Calculated properties

## monoclinic ClHOTl2 in P2_1/m
r2SCAN+rVV10 results
density: 7.41 g/cm³
energy above competing phases: 16 meV/atom
cohesive energy: 3.24 eV/atom

## trigonal CSi5 in P3m1
PBEsol results
density of states within about 0.2 eV of the Fermi level: 0.133 states/eV per atom
shear modulus (Hill average): 56.91 GPa
Young's modulus (Hill average): 144.0 GPa
elastic constant C11: 157.4 GPa
elastic constant C12: 53.59 GPa
elastic constant C13: 65.48 GPa